Within r2SCAN, Sr10(AsO4)6S (P-3) is found to have an E_hull of 0.0 meV/atom, a cohesion energy of 5.12 eV per atom and a mass density of 4.46 g/cm3. C15H11NO4S (P-1) was studied in r2SCAN+rVV10, where its E_hull equals 240 meV/atom, its cohesion energy equals 5.23 eV per atom and its mass density equals 1.63 g/cm3. CaYV2O6 (Pc) was studied in r2SCAN+U, where its E_hull equals 6 meV/atom and its mass density equals 4.93 g/cm3. NH4(C2HO4)(C2H2O4)·2H2O (P-1) was studied in r2SCAN+rVV10, where its E_hull equals 48 meV/atom, its cohesion energy equals 4.47 eV per atom and its mass density equals 1.78 g/cm3.